DFT results

When Cs3B12H12Br [R-3m] is calculated with r²SCAN, the Cs-projected mean phonon frequency is 51 cm-1, the B-projected mean phonon frequency is 719 cm-1, the H-projected mean phonon frequency is 1374 cm-1 and the Br-projected mean phonon frequency is 73 cm-1. When the MnFe2GeN (100) surface [I4/mcm] (5.1 Å film) is calculated with r²SCAN (remark: not the ground state; doubtful), the electron work function is 4.08 eV. We ran optB88-vdW on SnSc2Se4 [C2/m] and found that its V/N is 27.1 Å³/atom. We ran r2SCAN+rVV10 on the Cu3LaS3 (2-1-16) surface [R-3] and found that its surface energy γ is 0.67 J/m². We ran r2SCAN with HSE06 band edges on the Ti_Sr defect in strontium titanium trioxide [Imma] (in the growth that favours it most) (remark: further charges may be stable; By its imaginary polar vibration the perfect crystal would distort at 0 K, and these numbers are for the undistorted form) and found that its ΔEf(q = +2) with the Fermi energy at the VBM is -4.37 eV and its ΔEf(q = +1) with the Fermi energy at the VBM is -1.78 eV. When BaZnO2 (10-10) with a TaP (101) overlayer is calculated with r2SCAN+rVV10, the minimum distance across the interface d_min is 1.90 Å and the interface dipole (ID) is 2.85 eV. When the (110) surface of Co2MnSn [Fm-3m] (ending in Co2MnSn over Co2MnSn) is calculated with r²SCAN, the isotropic part of the surface stress tensor (positive for tension) is 0.7 N/m. We ran r2SCAN+rVV10 on Bi2Ca4O [I4/mmm] and found that its average self-force constant of Ca is 79 N/m, its average self-force constant of Bi is 81 N/m and its average self-force constant of O is 91 N/m.